Simulation summary

## TlGaHfBr6 (P-31c)
r2SCAN+rVV10 results
energy above hull: 67 meV/atom
cohesive energy: 3.52 eV/atom
density: 4.96 g/cm³
formation energy with spin-orbit coupling: -1.167 eV/atom

## KFe2As2 (I4/mmm)
DFT (r2SCAN) results
energy above hull: 0.0 meV/atom
cohesive energy: 3.58 eV/atom
density: 4.62 g/cm³